| Crystal | Symmetry | Case | Functional | Result |
|---|---|---|---|---|
| LiHSO₄ (lithium hydrogen sulfate) | P2₁/c | (011) facet, top layer HO, then O, from the bulk band edges | HSE06 hybrid DFT | surface ionization energy 9.11 eV |
| In₂AuPdBa | P4/nmm | - | r2SCAN meta-GGA | formation energy -0.68 eV per atom |